DFT results

| Compound | Symmetry | System | Method | Result |
|---|---|---|---|---|
| F6 Ge1 Zn1 | P-31c, #163 | temp. 600 K | DFT (r2SCAN) | cubic forces at classical thermal displacements percent of harmonic 24; four phonon percent of heat carrying phonons scattering 16; tunnelling percent of conductivity 22 |
| N4 Si1 Sn1 Zn2 | Pmn21, #31 | H_i defect, in the growth limit that most favours this defect | r2SCAN with HSE06 band edges | formation energy with Fermi level in mid gap 0.87 eV |
| Na5AcO4 | C2/m | - | DFT (r2SCAN) | distance to the next valence band 0.29 eV |
| hexagonal BN (0001) grown on cubic ZrO2 (111) | - | - | r2SCAN+rVV10 | work of separation 0.671 J/m²; shortest distance across 1.51 Å; interface dipole 0.213 eV |